DFT results

## NbMoS4 (space group P-6m2)
r2SCAN+rVV10 results
energy above hull: 20 meV/atom
cohesive energy: 5.27 eV/atom
states at Fermi level: 0.15 per eV per atom
unenhanced Sommerfeld coefficient: 2.04 mJ/(mol K²)
density: 4.69 g/cm³